DFT-LDA gives SrRu2SiAs in I4mm a computed band gap of 0.00 eV.